Calculated properties

r2SCAN run on Ti2RhPt5 (space group Pbam) finished: volume = 14.8 Å^3/atom
r2SCAN run on sodium magnesium rhodium hydride NaMg2RhH8 (space group P-3m1) finished: volume = 10.3 Å^3/atom
r2SCAN run on Ga5PBi3Sb (space group Imm2) finished: volume = 28.8 Å^3/atom
r2SCAN+rVV10 run on Cs6Au3I2Br (space group C2/m) finished: volume = 49.4 Å^3/atom